Calculated properties

1. Ru2CuAl3 in Cmmm: PBEsol unit cell volume 156.6 Å³, number of atoms in the cell 12